{"compound": "ilmenite FeTiO3", "space_group": "R-3", "method": "r²SCAN+U", "remark": "in its own antiferromagnetic order", "total magnetic moment per atom [μB/atom]": 0.00}
{"compound": "cubic PdNb₆Ta", "space_group": "Pm3̄", "method": "r2SCAN meta-GGA", "Bader volume averaged over Ta sites [Å3]": 20.2, "Bader volume averaged over Nb sites [Å3]": 16.9, "Bader volume averaged over Pd sites [Å3]": 21.5}
{"compound": "tetragonal CuPmOS", "space_group": "P4/nmm", "method": "HSE06 hybrid DFT", "remark": "4f levels left out", "calculated minimum vertical gap between the valence and conduction bands [eV]": 2.85}
{"compound": "monoclinic TcHgO₄F", "space_group": "C2/m", "method": "r²SCAN+rVV10", "technetium electric field gradient (V_zz) [×10²¹ V/m²]": 3.25, "unsigned quadrupole coupling constant (QCC) of Tc [MHz]": 10.2, "highest nuclear quadrupole resonance frequency of technetium [MHz]": 1.68, "fluorine electric field gradient (V_zz) [×10²¹ V/m²]": 10.9, "asymmetry parameter of the electric field gradient at F": 0.71}
{"compound": "triclinic C₁₈H₂₀CdN₆O₈", "space_group": "P1̄", "method": "r²SCAN+rVV10 shifted to the HSE06 gap", "refractive index for 589 nm light polarised at an angle of 11° to the b-axis": 1.54, "refractive index at 589 nm in a direction 25° from the a axis": 1.91, "refractive index at 25° from [001] at a wavelength of 589 nm": 2.10}
{"compound": "tetragonal AgMnLa₂As₂O₂", "space_group": "P4̄m2", "system": "evaluated at temperature T = 300 K", "method": "r2SCAN meta-GGA", "ω at 50% κ_ph accumulation [cm^-1]": 58, "ω at 90% κ_ph accumulation [cm^-1]": 348}
{"compound": "P-3m1 MgO2H2(0001) on P-3m1 CaZn2As2(0001)", "method": "r²SCAN+rVV10 with HSE06 band edges", "VBO (MgO₂H₂ − CaZn₂As₂) [eV]": -2.00, "CBO (MgO₂H₂ − CaZn₂As₂) [eV]": 3.33}
{"compound": "rhombohedral GaAu₆CuBa₂", "space_group": "R3̄m", "method": "r2SCAN meta-GGA", "unsigned quadrupole coupling constant (QCC) of Cu [MHz]": 18.5, "highest nuclear quadrupole resonance frequency of copper [MHz]": 9.23, "gallium electric field gradient (V_zz) [×10²¹ V/m²]": 5.76, "asymmetry parameter of the electric field gradient at Ga": 0.00, "unsigned quadrupole coupling constant (QCC) of Ga [MHz]": 23.8, "highest nuclear quadrupole resonance frequency of gallium [MHz]": 11.9}